Computed values

| Crystal | Space group | Case | Functional | Remark | Result |
|---|---|---|---|---|---|
| Si<sub>0.7</sub>Al<sub>0.3</sub>O<sub>1.59</sub>N<sub>0.18</sub>/GaN interface | - | - | dielectric-dependent PBE0 | a learned potential made the glass | calculated band gap of the dielectric 8.084 eV |
| Fr<sub>3</sub>RbTe<sub>2</sub>O<sub>8</sub> | P-3m1, No. 164 | - | DFT-r2SCAN | - | in-plane (ab) hole effective mass 15 m_0; c-axis hole effective mass 5.1 m_0 |
| ZrCo<sub>3</sub>B<sub>2</sub> | R-3m, No. 166 | - | DFT-r2SCAN | - | volume-normalized absorption cross section of a small nanosphere in water (400–700 nm) 14 μm²/μm³; volume-normalized absorption cross section of a small nanosphere in water (700–1350 nm) 3.7 μm²/μm³ |
| Ru3Ir | P-6m2 | (11-20) surface, 5.4 Å film | PET-OMat-S (machine-learned potential) | - | surface formation energy 3.24 J/m2 |